Calculated properties

[PET-MAD-S 1.6 (machine-learned potential)] NaK₅O₂Po (space group P4/mmm) (remark: without LO-TO splitting): ω_max(Γ) = 432 1/cm
[PBEsol] Pd₇V (space group Fm3̄m) (remark: without LO-TO splitting): ω_max(Γ) = 244 1/cm
[PBEsol] α-V₂Zn₂O₇ (remark: without LO-TO splitting): ω_max(Γ) = 964 1/cm
[r2SCAN+U] Fe₂AgF₈ (space group C2/m) (remark: without LO-TO splitting): ω_max(Γ) = 570 1/cm
[PBEsol] BeCdGeS3O (space group P1), +2% biaxial strain in the (010) plane, other dimensions held (remark: without LO-TO splitting): ω_max(Γ) = 769 1/cm
[r2SCAN] Dy2Pd2Cd (space group P4/mbm) (remark: without LO-TO splitting): ω_max(Γ) = 158 1/cm
[r2SCAN] Mg2Pb3S5 (space group R-3m), -1% uniaxial strain along [1-100] (remark: without LO-TO splitting): ω_max(Γ) = 327 1/cm
[r2SCAN] Tl₃PO₄ (space group P6₃) (remark: without LO-TO splitting): ω_max(Γ) = 1010 1/cm